Calculated properties

HSE06 + SOC predicts that Ag₂Sc₂ZrS₆ in P3̄1m has a thermopower S (undoped, T = 900 K) of 158 μV/K. rev-vdW-DF2 predicts that Pb₃Bi₂Se₆ in R3̄m (remark: without LO-TO splitting) has a top zone-centre optical mode of 163 1/cm. r2SCAN meta-GGA gives MnAl₂ in Cmmm a colour parameter L* of 81, an a* (CIELAB colour) of 1, a b* of 1 and a chroma C* of 2. r2SCAN meta-GGA predicts that RbBeP in P6₃/mmc has an average electron effective mass of 0.37 m₀. r2SCAN meta-GGA gives BaSr₃Pd₄Ag₂ in C2 a Sr–neighbour distance averaged over the 15 closest atoms of 3.504 Å and a Ba–neighbour distance averaged over the 15 closest atoms of 3.515 Å. r2SCAN meta-GGA gives Mg₂Rh₂Ge in Immm an electric field gradient (EFG) V_zz at germanium nuclei of 21.7 ×10²¹ V/m², an EFG asymmetry parameter η at the Ge site of 0.51, a Ge quadrupolar coupling constant C_Q (absolute value) of 103 MHz and a highest nuclear quadrupole resonance frequency of germanium of 16.8 MHz. r²SCAN+rVV10 predicts that TlDySe₂ in R3̄m has a shear modulus μ of 27.4 GPa, a modulus of elasticity of 68.7 GPa, a Poisson ratio of 0.25, a calculated density of 7.68 g/cm3, a bulk modulus of elasticity of 46.7 GPa and a universal elastic anisotropy (A_U) of 0.81. In the lab, it shows a density of 7.44 g/cm³ (α-NaFeO2 type, X-ray). r2SCAN meta-GGA predicts that HfPdSi in P-62m has an interband ε_2 at 0.5 eV of 42, an interband ε_2 at 0.75 eV of 36, an interband ε_2 at 1 eV of 33, an interband ε_2 at 1.25 eV of 26, an interband ε_2 at 1.5 eV of 21 and an interband ε_2 at 2 eV of 18.